Simulation summary

- ZrSHCl in R3m, -2.4% uniaxial strain along [1-100]: PET-OMat-S+D3(BJ) (machine-learned potential) strain energy 5.132 meV atom⁻¹, tension-positive uniaxial stress -4.183 GPa